NbVPt₄ (Pmmm, #47) by r2SCAN => volume 15 Å³ per atom
Mg₃Ag₃Sn (P6₃/m, #176) by r2SCAN => volume 20 Å³ per atom
HfO2 (Pca21), Zr on Hf's site next to a vacancy of Hf by HSE06 (remark: Zr_Hf–v_Hf(-4) may not be converged; Zr_Hf–v_Hf can rearrange into a lower defect) => net spin moment (charge -4) 0 μB
FeCoZn2 (P4mm) by r2SCAN => formation energy 0.0 eV per atom
SrAg₂NiCl₈ (P2/m, #10) by r2SCAN+U+rVV10 => formation energy -1.1 eV per atom
VS (vanadium monosulfide) (Pmmn, #59) by PBEsol+DMFT at 600 K => magnetic ions' share of the states at the poorer edge of the gap by DMFT, taken as 0 if there is no gap or a wide band sets it 86 %
Mo2RhNi (Pmmm), (110) surface, 8.8 Å film by r2SCAN => surface energy 2.6 J/m²
BiCm₃Ru₄O₁₄ (C2, #5) by r2SCAN => formation energy -2.0 eV per atom
TaPd₂Pt₅ (I4/mmm, #139) by r2SCAN => electrons per atom (filled shells, Ta 5d) 3.7, band centre from the Fermi level (filled shells, Ta 5d) -4.22 eV, electrons per atom (filled shells, Pd 4d) 9.3, band centre from the Fermi level (filled shells, Pd 4d) -2.56 eV, electrons per atom (filled shells, Pt 5d) 8.9, band centre from the Fermi level (filled shells, Pt 5d) -3.70 eV
YScRh (Pnma) by r2SCAN => plasma frequency 1.94 eV, rms Fermi velocity 2.10 ×10⁵ m/s, resistivity times mean free path 29.3 ×10⁻¹⁶ Ω m², lowest plasma frequency 1.61 eV, highest plasma frequency 2.11 eV, resistivity times mean free path along best axis 25.0 ×10⁻¹⁶ Ω m²
CuAgB₂Se₄ (I-4, #82) by MACE-MPA-0 (machine-learned potential) (remark: doubtful: the cell and its end members may not have kept one structure) => energy of mixing from CuBSe2 and AgBSe2 in the I-42d structure 17.54 meV/atom
PaTe₂At₂ (C2/m, #12) by HSE06 => calculated least direct gap 1.24 eV
YPt₂ (Fd-3m, #227) by r2SCAN => plasma frequency 3.74 eV, rms Fermi velocity 4.74 ×10⁵ m/s, resistivity times mean free path 17.8 ×10⁻¹⁶ Ω m²
NaCuUS₃ (Cmcm, #63) by r2SCAN => quadrupole coupling size (Cu) 3.08 MHz, highest NQR line (Cu) 1.54 MHz
Y2Pd3AgAl4 (P-4m2) by r2SCAN => plasma frequency 5.07 eV, rms Fermi velocity 5.26 ×10⁵ m/s, resistivity times mean free path 11.0 ×10⁻¹⁶ Ω m², lowest plasma frequency 3.81 eV, highest plasma frequency 5.59 eV, resistivity times mean free path along best axis 9.14 ×10⁻¹⁶ Ω m²
CaCl2·2H2O (Pbcn) by r2SCAN+rVV10 => hole mass (along b) 1.3 m_e, hole mass (along a) 19 m_e
C₁₀H₁₆N₂O₄ (P2₁, #4) by HSE06 => calculated least direct gap 4.77 eV, calculated band gap with spin-orbit coupling 4.68 eV
LiBaAs (P-6m2, #187), Baᵢ center, growth conditions giving the lowest defect formation energy by r2SCAN+rVV10 with HSE06 band edges (remark: further charges may be stable) => formation energy with Fermi level at valence band top (charge +2) 1.12 eV
CoNi₃GeSi₃ (Pm, #6) by PET-OMat-S (machine-learned potential) => lowest optical phonon at the zone centre (negative if imaginary) 136.9 cm⁻¹
HfPtSe₂Te₂ (P-3m1, #164), Se_Te⁰ center, supercell size: 24 atoms, reference: pure elements by MACE-MPA-0 (machine-learned potential) (remark: doubtful: it includes the strain energy of another functional's geometry) => formation energy -1.0 eV
TaNbMoP₃ (P3m1, #156), W_Ta center, substituted fraction x = 1/4 by HSE06 => density of states within about 0.4 eV of the Fermi level 0.309 states/eV per atom
BeGeAsP (I2₁2₁2₁, #24) by r2SCAN+SOC (remark: The undoped crystal's own electrons and holes change the coefficient by 10 μV/K or more up to 10¹⁸ per cm³ at 900 K, and the second set's often at heavier doping and lower temperature too. Those values hang on the gap, and on giving electrons and holes the same relaxation time. r2SCAN usually makes a gap too narrow. HSE06 gives these bands a gap of 1.32 eV) => undoped Seebeck coefficient (a, 600 K) -23 μV/K, undoped Seebeck coefficient (a, 900 K) 6 μV/K, undoped Seebeck coefficient (b, 600 K) 6 μV/K, undoped Seebeck coefficient (b, 900 K) 30 μV/K, undoped Seebeck coefficient (c, 600 K) 290 μV/K, undoped Seebeck coefficient (c, 900 K) 209 μV/K
ScMgAg (P-62m, #189) by r2SCAN => volume 21 Å³ per atom
NaTlNiF6 (P-31c), at 300 K by r2SCAN+U => median free path (heat carriers) 10 nm, median speed (heat carriers) 1.6 km/s, median lifetime (heat carriers) 6.1 ps